Calculations on Zr<sub>2</sub>Al<sub>3</sub> (P4/m) with r2SCAN yield a volume of the unit cell (10 atoms) of 185.7 Å³ and a volume per atom of 18.57 Å³. With PET-MAD-S 1.6 (machine-learned potential), we obtain for galena (lead sulfide) (Fm-3m) a volume of the unit cell of 214.2 Å³ and a number of formula units Z of 4. With PBE, we obtain for BaSrZr<sub>2</sub>O<sub>6</sub> (Fm-3m) a volume of the unit cell (40 atoms) of 593.8 Å³. Calculations on ZnAlSbTe (R3m) with r2SCAN+rVV10 yield a volume of the unit cell (hexagonal axes) of 344.3 Å³ and a number of atoms in the cell of 12. Calculations on AlSb (aluminum antimonide) (R-3m) with PBEsol yield a volume of the unit cell (hexagonal axes, 6 atoms) of 134.3 Å³. With SevenNet-0 (machine-learned potential), we obtain for Sn<sub>3</sub>CoNi<sub>12</sub> (P4/mmm) a volume of the unit cell of 198.6 Å³, a number of atoms in the cell of 16 and a volume per atom of 12.41 Å³. Calculations on Cr3Si-type Nb<sub>3</sub>Rh with PET-OMat-S (machine-learned potential) yield a volume of the unit cell of 138.5 Å³ and a number of atoms in the cell of 8. Calculations on CoAu<sub>2</sub>AgSn<sub>4</sub> (P2/m) with PBEsol yield a volume of the unit cell of 165.1 Å³ and a number of formula units Z of 1. With PBE+D3, we obtain for Ba3Zr2S7 (P42/mnm) a volume of the unit cell (Z = 4) of 1259 Å³. With r2SCAN+rVV10, we obtain for K2Cu5Te5 (Cmcm) a volume of the unit cell of 1204 Å³, a number of atoms in the cell of 48 and a volume per atom of 25.09 Å³. Calculations on ZnAt<sub>2</sub> (I-42d) with PBEsol yield a volume of the unit cell of 466.6 Å³ and a number of formula units Z of 4. With r2SCAN, we obtain for MgB<sub>2</sub>O<sub>4</sub> (magnesium metaborate) (P2<sub>1</sub>/c) a volume of the unit cell (56 atoms) of 444.6 Å³ and a volume per atom of 7.940 Å³. Calculations on YSc<sub>2</sub>Hf<sub>3</sub>Ir<sub>6</sub> (Immm) with MACE-MPA-0 (machine-learned potential) yield a volume of the unit cell (24 atoms) of 428.2 Å³ and a volume per atom of 17.84 Å³. Calculations on Zr<sub>3</sub>Pd<sub>4</sub>As<sub>4</sub> (I-42m) with r2SCAN yield a volume of the unit cell (22 atoms) of 446.1 Å³. With r2SCAN+rVV10, we obtain for MgCl<sub>2</sub>·H<sub>2</sub>O (Pnma) a volume of the unit cell of 358.1 Å³ and a number of formula units Z of 4. Calculations on Na<sub>3</sub>TaO<sub>4</sub> (sodium orthotantalate) (P2/c) with PBE yield a volume of the unit cell (Z = 2) of 200.8 Å³. Calculations on Ti8Co7Ir (I4/mmm) with r2SCAN yield a volume of the unit cell of 434.5 Å³ and a number of atoms in the cell of 32. With PBEsol, we obtain for Ce<sub>2</sub>O<sub>2</sub>S (P-3m1) a volume of the unit cell (5 atoms) of 88.05 Å³. With PBEsol, we obtain for MgAu2AgAl2 (P-3m1) a volume of the unit cell (6 atoms) of 99.37 Å³ and a volume per atom of 16.56 Å³. With PET-OMAD-S (machine-learned potential), we obtain for Ti<sub>6</sub>InSn (Pm-3) a volume of the unit cell (Z = 1) of 138.4 Å³. With r2SCAN, we obtain for YCoSi (P4/nmm) a volume of the unit cell (Z = 2) of 104.0 Å³. Calculations on Li2AuAl (F-43m) with r2SCAN yield a volume of the unit cell of 234.9 Å³ and a number of atoms in the cell of 16. With r2SCAN, we obtain for Ba<sub>2</sub>Sb<sub>7</sub>I (P2<sub>1</sub>3) a volume of the unit cell (Z = 4) of 1518 Å³ and a volume per atom of 37.95 Å³. With PBEsol, we obtain for Zr<sub>5</sub>NbB<sub>4</sub>C (C2/m) a volume of the unit cell of 321.0 Å³ and a number of atoms in the cell of 22. Calculations on Mg<sub>2</sub>Co<sub>5</sub>B<sub>4</sub> (Fmmm) with r2SCAN yield a volume of the unit cell (44 atoms) of 447.5 Å³. With r2SCAN, we obtain for NaZnAl2N3 (P63/mmc) a volume of the unit cell of 174.3 Å³, a number of atoms in the cell of 14 and a volume per atom of 12.45 Å³. With r2SCAN, we obtain for Ca2MnRuGe2 (P-4m2) a volume of the unit cell (6 atoms) of 122.5 Å³. With MS-B86bl, we obtain for ScCu<sub>2</sub>GeP (I4mm) a volume of the unit cell of 149.5 Å³ and a number of atoms in the cell of 10. Calculations on HfMo<sub>2</sub>N<sub>3</sub> (P-6m2) with PBEsol yield a volume of the unit cell of 124.7 Å³, a number of formula units Z of 2 and a volume per atom of 10.39 Å³. With rev-vdW-DF2, we obtain for Na<sub>7</sub>Co<sub>2</sub>O<sub>6</sub> (C2/c) a volume of the unit cell (60 atoms) of 856.8 Å³ and a volume per atom of 14.28 Å³. Calculations on Ba<sub>2</sub>GeO<sub>4</sub> (barium orthogermanate) (I4/mmm) with PBEsol yield a volume of the unit cell (14 atoms) of 206.5 Å³. With SevenNet-0+D3(BJ) (machine-learned potential), we obtain for Ba<sub>2</sub>Zn<sub>2</sub>PAsO (Cm) a volume of the unit cell (14 atoms) of 304.8 Å³.